DFT-r2SCAN run on RuZn₅ [I4] finished: mass per unit volume = 8.10 g/cc, energy relative to competing phases = 16 meV per atom, atomization energy per atom = 2.41 eV/atom, density of states at the Fermi energy = 0.43 per eV per atom
r2SCAN+U run on 2H-barium nickelate [P6₃/mmc], O 1s core electrons finished: core-electron binding energy (CEBE) measured from the VB top = 527.79 eV
DFT-PBEsol run on TiTa3Nb4 [P4/mmm] finished: E_form = 0.02 eV/atom
r2SCAN with HSE06 band edges run on Ag₆Mo₁₀O₃₃ [P1̄], F_O, site 2i at 0.11 0.67 0.02, in equilibrium with the phases into which the crystal would decompose (remark: further charges may be stable) finished: energy of formation for net charge +1 with the electron chemical potential at the VBM = -1.05 eV, energy of formation for net charge 0 with the electron chemical potential at the VBM = 1.41 eV, energy of formation for net charge -1 with the electron chemical potential at the VBM = 4.66 eV
DFT-r2SCAN run on Zr₂Co₆B [Fm3̄m], (110) slab, 2 Co termination above Zr₂Co₂B finished: Co surface-atom displacement along the outward normal, referenced to the slab center = -0.12 angstrom
DFT-r2SCAN run on MgFe₄P₁₂ [Im3̄] finished: average volume of magnesium atoms by Bader partitioning = 6.2 Å3, average volume of iron atoms by Bader partitioning = 10.1 Å3, average volume of phosphorus atoms by Bader partitioning = 15.6 Å3
r2SCAN with HSE06 band edges run on Cu2MgSiSe3S [Cm], Al on Mg's site finished: unpaired-spin count for q = +1 = 0.00, unpaired-spin count for q = 0 = 1, unpaired-spin count for q = -1 = 0.00
r2SCAN+rVV10 run on SrI2 [Pnma] finished: largest phonon frequency in the Brillouin zone = 154 cm⁻¹, highest longitudinal-optic mode frequency at the Brillouin zone centre = 154 cm⁻¹, ⟨ωph⟩ = 80 cm⁻¹, Debye temp. (from avg. phonon frequency) = 154 K, widest gap in the phonon density of states = 0 cm⁻¹, zero-point energy = 14.9 meV per atom
DFT-r2SCAN run on Sc₄PdPt₃ [P4/mmm] finished: density of states at the Fermi level = 0.56 per eV per atom
DFT-r2SCAN run on tolovkite (IrSbS), (111) slab, 3 S termination above Sb, from the bulk band edges finished: surface electron affinity χ = 4.49 eV
DFT-r2SCAN run on Y₃CoNi₈ [R3̄m] finished: elastic constant C11 = 218 GPa, elastic constant C12 = 113 GPa, elastic constant C13 = 86.7 GPa, elastic constant C33 = 228 GPa, elastic constant C44 = 43.6 GPa, elastic constant C14 = 2.5 GPa
DFT-r2SCAN run on BaCuO₂(O₂) [P1̄] finished: root-mean-square displacement of Ba along one axis at 0 K = 0.039 angstrom, root-mean-square displacement of Cu along one axis at 0 K = 0.042 angstrom, root-mean-square displacement of O along one axis at 0 K = 0.066 angstrom